- Lu5ScWO12 (space group P1, triclinic): hybrid DFT (HSE06) calculated minimum direct band gap 4.499 eV